Formula	Space group	System	Theory	Isochoric heat capacity [MJ/(m³ K)]
CaCuSi4O10 (calcium copper silicate)	P4/ncc	at 300 K	r²SCAN	2.12
SrSeO4 (strontium selenate)	Cmcm	at 300 K	r²SCAN	1.97
BaNi(SO4)2	C2/m	at 300 K	r²SCAN+U	2.01
Na3Ca2WO6	C2/m	at 600 K	r²SCAN+U	3.09
SbB3O6	C2	at 300 K	r²SCAN	2.11
BaCaP4O12	P21/c	at 300 K	r²SCAN	1.88